Computed values

[PET-OMAD-S (machine-learned potential)] Y3Sb2Se (P-3m1): cell volume V (Z = 1) = 159.8 Å³, volume per atom = 26.64 Å³
[DFT (r2SCAN)] Ni2AgSn6 (C2/m): unit cell volume (Z = 2) = 388.9 Å³
[DFT (PBEsol)] NaLi3Cu2As2 (Pm): unit cell volume = 135.8 Å³, number of atoms in the cell = 8, volume per atom = 16.97 Å³
[HSE06+D3] rock-salt sodium bromide: unit cell volume (Z = 4) = 198.2 Å³
[r²SCAN+U] Cu2CrO5 (I41/a): volume of the unit cell = 365.1 Å³, number of atoms in the cell = 32
[PET-OMAD-S (machine-learned potential)] Zn2SnSiN4 (Pc): cell volume = 188.5 Å³, number of atoms in the cell = 16
[rVV10] TaSnS3Te (P3m1): cell volume V (6 atoms) = 143.1 Å³, volume per atom = 23.86 Å³
[DFT (LDA)] D019 yttrium trialuminide: unit cell volume = 149.3 Å³, number of atoms in the cell = 8, volume per atom = 18.66 Å³